AGS (P-4m2), on the lattice of AgGaSe2 by DFT (PBEsol) → shear modulus (Hill average) 22.22 GPa, Young's modulus (Hill average) 54.49 GPa, elastic constant C11 69.62 GPa, elastic constant C12 6.54 GPa, elastic constant C13 22.86 GPa, elastic constant C33 54.81 GPa; vs measured: unstrained AgGaS2 (I-42d): shear modulus = 19 GPa, Young's modulus = 52 GPa